Na<sub>2</sub>BeSiO<sub>4</sub> (space group C222<sub>1</sub>) by r²SCAN -> total magnetic moment 0.00 μB/formula unit
Co<sub>3</sub>Si<sub>2</sub> (space group R-3m) by LDA (remark: another spin order may be lower) -> total magnetic moment 0.57 μB/formula unit
Cu<sub>2</sub>PdGa (space group P4/mmm) by r2SCAN+rVV10 -> total magnetic moment 0.00 μB/formula unit
LuRuB<sub>4</sub> (space group Cmmm) by PBE -> total magnetic moment 0.00 μB/formula unit
NiAu (space group P4/nmm) by PBEsol (remark: other calculations of this phase find no net moment) -> total magnetic moment 0.51 μB/formula unit
MgSiAsP (space group Cc) by r2SCAN+rVV10 -> total magnetic moment 0.00 μB/formula unit
GdPd<sub>2</sub>In (space group Fm-3m) by r²SCAN (remark: other calculations of this phase find no net moment) -> total magnetic moment 7.3 μB/formula unit
CaDy16ZrSe9S18 (space group P1) by r²SCAN (remark: 4f moments left out) -> total magnetic moment 0.00 μB/formula unit